{"compound": "monoclinic BAl2N3", "space_group": "#9", "method": "PET-MAD-S 1.6 (machine-learned potential)", "unit-cell volume [Å³]": 209.4, "number of atoms in the cell": 24}
{"compound": "hexagonal MgZn3", "space_group": "#194", "method": "MACE-MPA-0 (machine-learned potential)", "volume of the conventional unit cell [Å³]": 128.8, "number of formula units Z": 2}
{"compound": "hexagonal Sc3Al", "space_group": "#194", "method": "SevenNet-0 (machine-learned potential)", "cell volume V (Z = 2) [Å³]": 175.1}
{"compound": "VTa3Nb2C6", "space_group": "P3m1", "method": "MACE-MPA-0 (machine-learned potential)", "unit cell volume (Z = 1) [Å³]": 131.2}
{"compound": "rhombohedral LuAuS2", "space_group": "#166", "method": "r²SCAN", "unit-cell volume (hexagonal axes, Z = 3) [Å³]": 300.7}
{"compound": "monoclinic ordered Sc3Hf0.5Zr0.5O", "space_group": "#8", "method": "HSE", "cell volume V [Å³]": 383.4, "number of atoms in the cell": 20}
{"compound": "tetragonal Mg2PbSiBi4", "space_group": "#82", "method": "PET-OMat-S (machine-learned potential)", "unit-cell volume (Z = 2) [Å³]": 600.3}
{"compound": "monoclinic Ta5WC6", "space_group": "#12", "method": "GGA-PBEsol", "unit cell volume [Å³]": 259.6, "number of atoms in the cell": 24}
{"compound": "tetragonal Ba2MgF6", "space_group": "#139", "method": "SevenNet-0 (machine-learned potential)", "conventional cell volume (Z = 2) [Å³]": 279.3}
{"compound": "monoclinic La5AlSi2O13", "space_group": "#6", "method": "r²SCAN", "volume of the conventional unit cell [Å³]": 596.4, "number of formula units Z": 2}
{"compound": "orthorhombic RbCsNa2SeS", "space_group": "#44", "method": "r2SCAN+SOC", "cell volume [Å³]": 740.2, "number of formula units Z": 4}
{"compound": "NaScSn", "space_group": "Pnma", "method": "GGA-PBE", "cell volume V (Z = 4) [Å³]": 334.6}
{"compound": "monoclinic Ge2SiC2", "space_group": "#12", "method": "r²SCAN", "cell volume V (20 atoms) [Å³]": 273.9}
{"compound": "trigonal TaNbC", "space_group": "#156", "method": "GGA-PBEsol", "unit cell volume (Z = 1) [Å³]": 41.10}
{"compound": "orthorhombic Zr2PdAuGa4", "space_group": "#38", "method": "GGA-PBEsol", "conventional cell volume (Z = 2) [Å³]": 269.4}
{"compound": "AgBGeO4", "space_group": "I-4", "method": "GGA-PBEsol", "conventional cell volume [Å³]": 165.8, "number of atoms in the cell": 14, "volume per atom [Å³]": 11.84}
{"compound": "orthorhombic ordered Hf0.5Ti0.5Ag", "space_group": "#35", "method": "r²SCAN", "unit-cell volume [Å³]": 144.7, "number of atoms in the cell": 8, "volume per atom [Å³]": 18.09}
{"compound": "trigonal CaGaSn", "space_group": "#156", "method": "r²SCAN", "cell volume V [Å³]": 78.21, "number of formula units Z": 1}
{"compound": "Cu15Fe3Sc16AlTiO38N", "space_group": "Cm", "method": "r2SCAN+U", "unit cell volume [Å³]": 1850, "number of formula units Z": 2, "volume per atom [Å³]": 12.33}
{"compound": "orthorhombic GeTeO4", "space_group": "#65", "method": "GGA-PBEsol", "volume of the unit cell (Z = 2) [Å³]": 143.0}
{"compound": "TaNbV2O10", "space_group": "P4", "method": "GGA-PBEsol", "conventional cell volume [Å³]": 184.7, "number of formula units Z": 1, "volume per atom [Å³]": 13.19}
{"compound": "tetragonal Pb2ZrSnO6", "space_group": "#99", "method": "GGA-PBEsol", "unit-cell volume (Z = 1) [Å³]": 140.6}
{"compound": "CsSnFBr2", "space_group": "P21/m", "method": "GGA-PBEsol", "volume of the conventional unit cell [Å³]": 303.4, "number of formula units Z": 2, "volume per atom [Å³]": 30.34}
{"compound": "hexagonal AuB2", "space_group": "#191", "method": "r²SCAN", "volume of the unit cell (3 atoms) [Å³]": 33.05, "volume per atom [Å³]": 11.02}
{"compound": "ZrTiSe4", "space_group": "Cmmm", "method": "GFN1-xTB (tight binding)", "remark": "doubtful: it relaxed to a cell whose proportions differ from the given one's by over 8%", "unit cell volume [Å³]": 279.4, "number of formula units Z": 2}
{"compound": "tetragonal magnesium fluoride", "method": "r2SCAN+U", "cell volume [Å³]": 65.10, "number of formula units Z": 2}
{"compound": "SnSi7C8", "space_group": "Pm", "method": "GGA-PBE", "unit-cell volume [Å³]": 179.4, "number of formula units Z": 1, "volume per atom [Å³]": 11.21}
{"compound": "monoclinic Zr2CuAl2", "space_group": "#12", "method": "r²SCAN", "unit cell volume [Å³]": 361.0, "number of formula units Z": 4}
{"compound": "cubic Y6In2O", "space_group": "#225", "method": "r²SCAN", "cell volume [Å³]": 909.3, "number of formula units Z": 4}
{"compound": "α-tellurium dioxide", "method": "LAK", "cell volume [Å³]": 185.1, "number of formula units Z": 4}
{"compound": "zincblende magnesium oxide", "method": "r²SCAN", "volume of the conventional unit cell [Å³]": 95.08, "number of atoms in the cell": 8}
{"compound": "monoclinic C10H10F4N2Pt", "space_group": "#12", "method": "HSE06+D3(BJ)", "cell volume V [Å³]": 523.4, "number of formula units Z": 2}